Simulation summary

Calculations on zircon-type lutetium arsenate with r2SCAN meta-GGA yield a mean electron mass of 0.44 m_e.

Calculations on Zn2FeSbO6 [P21/m] with r2SCAN+U yield a mean electron mass of 0.34 m_e.

Calculations on (NH4)2Mg(SO4)2·6H2O [P21/c] with r2SCAN+rVV10 yield a mean electron mass of 0.54 m_e.

Calculations on C7H16NPSi [P21/m] with r2SCAN+rVV10 yield a mean electron mass of 5.20 m_e.